First-principles data

Formula  Space group  System  Method  Result  observed
wurtzite AlN  P63mc  +2% uniaxial strain along [11-20]  HSE06  calculated band gap 5.38 eV  unstrained AlN (wurtzite, P63mc): band gap = 6.2 eV (298 K)
yttrium fluoride  Cmcm, orthorhombic  -  r2SCAN  net magnetic moment 0.00 μB per atom  -